DFT results

1. amorphous Si0.06Sb0.25Te0.69: r2SCAN with HSE06's shift (remark: a learned potential made the glass) refractive index (1550 nm) 4.653
2. Hf$_2$SnO (Cc): HSE06 computed band gap 0.0 eV
3. CaInAlS$_4$ (Cmcm): r2SCAN energy above the hull (EAH) 35 meV/atom, cohesive energy (E$_{coh}$) 4.25 eV atom⁻¹, density 3.04 g/cc
4. HgAlBSnO6 (R3): TPSS (remark: doubtful: it includes the strain energy of another functional's geometry) formation enthalpy -1.7 eV atom⁻¹
5. Li$_2$CeP$_2$(0001) [P$\bar{3}$m1] deposited on BeS(111)B [F$\bar{4}$3m]: r2SCAN+rVV10 separation work 1.03 J/m², minimum interfacial distance 2.29 Å, potential step due to the interface dipole -3.65 eV
6. Ni$_6$GaAl$_5$ (Cmmm): r2SCAN ε″ (interband, 3 eV) 12, ε″ (interband, 5 eV) 8.3
7. La$_2$Rh$_4$ZnGe$_3$ (P$\bar{4}$m2): r2SCAN rigidity modulus 34.3 GPa, Young's modulus (Y) 94.9 GPa, ν 0.38, density 8.72 g/cc, B 137 GPa, elastic anisotropy (universal index) 0.39
8. Sc$_2$TeSe$_2$ (Immm), point defect $\mathrm{F_{Te}}$: DD-RSH-CAM (+1/0) defect level above the top of the valence band 1.50 eV, (+1/0) defect level below the bottom of the conduction band 0.02 eV
9. Cs6InAs3 (P21/m): r2SCAN+rVV10 effective mass of electrons 0.32 mₑ
10. Y2ScP3 (I4/mmm): r2SCAN formation enthalpy -1.8 eV atom⁻¹
11. TaSe (R-3m): vdW-DF-cx formation enthalpy -0.6 eV atom⁻¹
12. Pb4CdSnSe6 (P-3m1): r2SCAN lowest zone-center optical phonon frequency (negative if imaginary) 25.54 cm^-1
13. BaLa$_4$Te$_5$ (C2/m): r2SCAN+rVV10 bulk modulus B$_0$ 54 GPa
14. Sr$_2$IrPt$_3$Al$_4$ (P$\bar{4}$m2): PBEsol+SOC plasma frequency 3.7 eV, RMS Fermi speed 0.46 ×10⁶ m/s, DOS at E$_F$ summed over both spin channels 0.48 per eV per atom, Eliashberg coupling constant λ 0.34, λ$_{tr}$ 0.35, phonon energy ħω where cumulative λ$_{tr}$(ω) reaches λ$_{tr}$/2 12 meV
15. BaZnMoF$_7$ (P2$_1$/c): r2SCAN+U elastic stiffness constant C$_{11}$ 77.1 GPa, elastic stiffness constant C$_{12}$ 48.7 GPa, elastic stiffness constant C$_{13}$ 42.2 GPa, elastic stiffness constant C$_{22}$ 86.6 GPa, elastic stiffness constant C$_{23}$ 40.0 GPa, elastic stiffness constant C$_{33}$ 106 GPa
16. Sr2Pd5Ga4 (Fmmm): r2SCAN CIE L* 81, CIELAB a* 1, b* 9, C* (CIELAB color) 9